When orthorhombic MgB₄(100)/rhombohedral ZnTiO₃(0001) is calculated with r2SCAN+rVV10, the W_sep is 1.29 J/m2 and the shortest nearest-neighbour distance across the interface is 2.03 angstrom.
We ran r2SCAN+rVV10 on P-3m1 Nd2O3(0001) on P-3m1 Er2O2Se(0001) and found that its W_sep is 2.41 J/m2, its shortest nearest-neighbour distance across the interface is 2.26 angstrom and its dipole-induced potential shift at the interface is -0.321 eV.
When Ca2W3O8 (Cm) is calculated with r2SCAN+U, the elastic constant C11 is 220 GPa, the elastic constant C12 is 73.2 GPa, the elastic constant C13 is 104 GPa, the elastic constant C22 is 265 GPa, the elastic constant C23 is 104 GPa and the elastic constant C33 is 299 GPa.
When C₈H₁₄N₂O₉Sr (C2/c) is calculated with r2SCAN+rVV10 shifted to the HSE06 gap, the refractive index at 589 nm at 41° to the c axis is 1.56, the nb(589 nm) is 1.65 and the index of refraction at 589 nm along a principal axis tilted 30° from a is 1.67.
When the rock-salt lanthanum monosulphide(111) surface (top layer a half-occupied layer of La, then S) is calculated with r2SCAN+rVV10, the outward relaxation of surface La atoms relative to the slab center is -0.28 angstrom.
We ran r²SCAN on the Cu₁₆Fe₇PdSn₈Se₃₂(001) surface (I4̄2m) and found that its surface energy σ is 0.58 J/m2.
We ran r2SCAN+rVV10 on amorphous Ge47Ga19Se34 (remark: a learned potential made the glass; this method failed its lab check; its conductivities tend to be low) and found that its harmonic (Allen-Feldman) thermal conductivity at 600 K is 0.287 W/m·K.
When Sc₃MoC₃ (Cmcm) is calculated with r²SCAN, the formation energy is -0.53 eV atom⁻¹.
When v_O⁰ in InGa₇O₁₂ (P1̄) (2i site at (0.13, 0.87, 0.13), O-rich conditions) is calculated with r²SCAN, the energy of formation with atoms fixed at their unrelaxed positions is 5.04 eV and the change in net magnetic moment is 0.0 μ_B.
We ran r2SCAN+rVV10 on Sb₄Se₃S₃ (Pmc2₁) and found that its modulus of elasticity in shear is 14 GPa and its E is 35 GPa.
We ran r²SCAN on CaIn2Ge (P4/mmm) and found that its absolute value of eQV_zz/h at the indium nucleus is 93.9 MHz, its highest In NQR frequency is 15.3 MHz, its EFG Vzz (Ge) is 13.3 ×10²¹ V/m², its Ge-site field-gradient asymmetry parameter is 0.00, its absolute value of eQV_zz/h at the germanium nucleus is 63.1 MHz and its highest Ge NQR frequency is 10.5 MHz.
We ran r2SCAN+rVV10 and r2SCAN on PbSnTe₂ (R3m) (remark: signs depend on the cell's orientation) and found that its piezoelectric stress coefficient e15 is -0.68 C/m², its piezoelectric stress coefficient e22 is 0.50 C/m², its piezoelectric stress coefficient e31 is -0.65 C/m² and its piezoelectric stress coefficient e33 is -2.77 C/m².
We ran r²SCAN on orthorhombic perovskite NdRhO₃ and found that its modulus of elasticity in shear is 70.5 GPa, its E is 189 GPa, its Poisson ratio is 0.34, its mass per unit volume is 8.05 g/cc, its bulk modulus B is 199 GPa and its universal anisotropic index is 1.0.
We ran r²SCAN on Co₆ZnAl₅ (Cmmm) and found that its PDOS(EF) of cobalt 3d orbitals per eV per atom of Co is 0.29, its PDOS(EF) of zinc 3d orbitals per eV per atom of Zn is 0.012 and its PDOS(EF) of aluminum 3p orbitals per eV per atom of Al is 0.068.
We ran GGA-PBEsol on Mg₃CdS₃Se (Cm) and found that its lowest ω_opt(Γ) (< 0 if imaginary) is 55.44 cm⁻¹.
When Pd₂CrTe₆ (C2/m) is calculated with r2SCAN+rVV10, the PDOS(EF) of palladium 4d orbitals per eV per atom of Pd is 0.087, the PDOS(EF) of chromium 3d orbitals per eV per atom of Cr is 0.14, the PDOS(EF) of tellurium 5s orbitals per eV per atom of Te is 0.005 and the PDOS(EF) of tellurium 5p orbitals per eV per atom of Te is 0.41.
We ran r2SCAN with HSE06 band edges on Sb_Ge in Y₃CuGeSe₇ (P6₃) (defect formation energy minimized over growth conditions) and found that its formation energy with the Fermi level at midgap is 1.39 eV.
When Fe5Ir (Cmmm) (at 2.5 GPa) is calculated with r²SCAN, the magnetization M is 2.42 Bohr magnetons per atom.
We ran r2SCAN+rVV10 with HSE06 band edges on v_S in AgScP₂S₆ (P3̄1c) (defect formation energy minimized over growth conditions) and found that its formation energy with the Fermi level at midgap is 1.11 eV.
When CaYPd₂As₂ (P3̄m1) is calculated with GGA-PBEsol, the mass per unit volume is 6.722 g/cc, the average distance from each atom to its closest neighbor is 2.668 angstrom, the lattice constant a is 4.227 angstrom, the c is 7.850 angstrom and the average distance from the Y site to its 12 nearest neighbors is 3.087 angstrom.
When Tl(0001)/A-type sesquioxide-type La₂O₃(0001) is calculated with r2SCAN+rVV10 (remark: this method failed a lab check: a work of adhesion's change between two substrates), the W_sep is 0.480 J/m2, the work of adhesion Wad (at most 2γ_metal) is 0.479 J/m2 and the wetting angle is 88.7 °.
When SrZrO₃ (strontium zirconium trioxide) (Pnma) (gap: HSE06, wavelength: 589, thickness: 500) is calculated with r²SCAN, the calculated Kane parameter Ep for the transition across the lowest direct bandgap is 0.00 eV.
When LaMg₂Bi₂ (P3̄m1) is calculated with r2SCAN, for the best-conducting or the mean polarisation (remark: above a zero of ε1 at 1.07 eV that is too damped to count), the ħω_p of the lowest plasmon (most conductive polarisation or polarisation average) is 11.80 eV.
We ran r²SCAN on Y2Au3Al (Fmmm) and found that its R at λ = 450 nm is 39 %, its R at λ = 550 nm is 55 %, its R at λ = 633 nm is 59 % and its R at λ = 650 nm is 59 %.
We ran r²SCAN on α-Sr₂Cu(BO₃)₂ and found that its RMS atomic displacement (B, a axis, 298 K) is 0.098 angstrom, its rms displacement of B along the b axis at 298 K is 0.074 angstrom, its rms thermal displacement of B atoms parallel to c at 298 K is 0.085 angstrom, its RMS atomic displacement (O, a axis, 298 K) is 0.112 angstrom, its rms displacement of O along the b axis at 298 K is 0.086 angstrom and its rms thermal displacement of O atoms parallel to c at 298 K is 0.105 angstrom.
When ZnGeF₆ (zinc fluorogermanate) (R3̄) is calculated with r²SCAN, the absolute value of eQV_zz/h at the germanium nucleus is 1.71 MHz, the highest Ge NQR frequency is 0.284 MHz, the EFG Vzz (F) is 16.1 ×10²¹ V/m² and the F-site field-gradient asymmetry parameter is 0.20.
We ran HSE06 with spin–orbit coupling on mobile electrons in Ba₄PtTi₂O₁₀ (Cmce) and found that its maximum power factor per unit relaxation time (PF/τ) at 300 K is 9.9 ×10¹⁰ W/(m K² s), its maximum power factor per unit relaxation time (PF/τ) at 600 K is 20 ×10¹⁰ W/(m K² s) and its maximum power factor per unit relaxation time (PF/τ) at 900 K is 26 ×10¹⁰ W/(m K² s).
We ran r²SCAN on Sc₂Ru₃Al (P6₃/mmc) and found that its m(Sc) is -0.14 μ_B and its m(Ru) is 0.80 μ_B.
We ran r²SCAN on Ca₈In (I4/mmm) and found that its electronic density of states at the Fermi level N(EF) is 0.69 per eV per atom.
When PbZnCl₄ (I4₁/amd) is calculated with r2SCAN+rVV10, the hull distance is 41 meV atom⁻¹, the cohesive energy is 3.07 eV atom⁻¹, the mass per unit volume is 4.06 g/cc and the spin-orbit-corrected formation energy per atom is -1.346 eV atom⁻¹.
We ran r2SCAN with spin–orbit coupling on Cu₂InGaTe₄ (I4̄) (remark: The undoped crystal's own electrons and holes change the coefficient by 10 μV/K or more up to 10¹⁸ per cm³ at 600 K and up to 10¹⁹ at 900 K, and the second set's often at heavier doping and lower temperature too. Those values, of which some even have their sign reversed, hang on the gap, and on giving electrons and holes the same relaxation time. r2SCAN usually makes a gap too narrow. HSE06 gives these bands a gap of 1.00 eV) and found that its thermoelectric power of the undoped crystal at 300 K is -566 μV K⁻¹, its thermoelectric power of the undoped crystal at 600 K is -272 μV K⁻¹ and its thermoelectric power of the undoped crystal at 900 K is -169 μV K⁻¹.
We ran r²SCAN on TaCrMnGa (F4̄3m) and found that its real dielectric function ε1(633 nm) is 22 and its optical dielectric constant (imaginary part, 633 nm) is 22.